When Zr6GeTe2 (P-62m) is calculated with r2SCAN meta-GGA, the magnetization M is 0.13 Bohr magnetons per atom.

We ran r2SCAN meta-GGA on Fr4OsO6 (R-3c) and found that its magnetization M is 0.00 Bohr magnetons per atom.

When Au3Ni4 (C2/m) is calculated with LAK, the magnetization M is 0.44 Bohr magnetons per atom.

We ran HSE06 hybrid DFT on F6KRb2Ru (Fm-3m) and found that its magnetization M is 0.10 Bohr magnetons per atom.

We ran r2SCAN meta-GGA on Au2Nb5Zn (P4/mmm) (remark: the magnetic order is undecided) and found that its magnetization M is 0.06 Bohr magnetons per atom.

When HfTi3 (Pmmn) is calculated with r2SCAN meta-GGA, the magnetization M is 0.00 Bohr magnetons per atom.

When GeNiPd (P4/nmm) is calculated with r2SCAN meta-GGA, the magnetization M is 0.00 Bohr magnetons per atom.

When F12Li3Na3Nb2 (Ia-3d) is calculated with r2SCAN meta-GGA (remark: the magnetic order is undecided), the magnetization M is 0.00 Bohr magnetons per atom.

We ran LDA (VWN) on CrPbRh2 (I4/mmm) (under biaxial strain of +1% in the (001) plane) and found that its magnetization M is 0.00 Bohr magnetons per atom.

When CrFe2NZn (P4/mmm) is calculated with DFT (PBEsol), the magnetization M is 0.63 Bohr magnetons per atom.

When LaNiSb2 (P4/nmm) is calculated with r2SCAN+rVV10, the magnetization M is 0.00 Bohr magnetons per atom.

When Ag2MnSe3 (C2/c) is calculated with r2SCAN meta-GGA, the magnetization M is 0.57 Bohr magnetons per atom.